DFT results

According to PET-OMat-S (machine-learned potential), Ti2NbGa2 in #127 has a cell volume V of 166.6 Å³ and a number of atoms in the cell of 10.
According to r2SCAN+U, Ba2MnOF5 in #65 has a cell volume V (Z = 2) of 264.2 Å³ and a volume per atom of 14.68 Å³.
According to PBE, SmNiAs in #194 has a cell volume V of 115.4 Å³, a number of formula units Z of 2 and a volume per atom of 19.23 Å³.
According to PET-MAD-S 1.6 (machine-learned potential), zinc germanium nitride in #160 has a cell volume V (hexagonal axes) of 138.2 Å³ and a number of formula units Z of 3.
At the HSE06 level, xenotime-type holmium orthoarsenate shows a cell volume V of 310.1 Å³, a number of atoms in the cell of 24 and a volume per atom of 12.92 Å³.
According to PBE, ZrSi2NbN4 in #65 has a cell volume V of 177.4 Å³, a number of atoms in the cell of 16 and a volume per atom of 11.09 Å³.
According to optB88-vdW, In2S2Se in R-3m has a cell volume V (hexagonal axes) of 361.1 Å³, a number of formula units Z of 3 and a volume per atom of 24.08 Å³.
At the CHGNet 0.3.0 (machine-learned potential) level, germanium(IV) nitride in #159 shows a cell volume V of 356.7 Å³, a number of atoms in the cell of 28 and a volume per atom of 12.74 Å³.
At the BEEF-vdW level, Sc2SbBi in #194 shows a cell volume V of 216.6 Å³, a number of formula units Z of 2 and a volume per atom of 27.08 Å³.
At the PBEsol level, Ca2CdZnO4 in #25 shows a cell volume V of 98.95 Å³ and a number of atoms in the cell of 8.
At the PET-OMAD-S (machine-learned potential) level, TiNbGe4 in F222 shows a cell volume V of 376.6 Å³ and a number of atoms in the cell of 24.
At the r²SCAN level, V4SnSiC2 in #187 shows a cell volume V of 98.24 Å³ and a number of formula units Z of 1.
According to PBE, Cd2SSe in R-3m has a cell volume V (hexagonal axes) of 266.6 Å³ and a number of formula units Z of 3.
According to EAM (force field), WFe5Al4 in #123 has a cell volume V of 135.9 Å³ and a number of formula units Z of 1.
According to optB88-vdW, Pd2Au2Al in #139 has a cell volume V of 159.9 Å³ and a number of atoms in the cell of 10.
At the MS-PBEl level, CaPb2WO6 in #12 shows a cell volume V of 293.7 Å³ and a number of formula units Z of 2.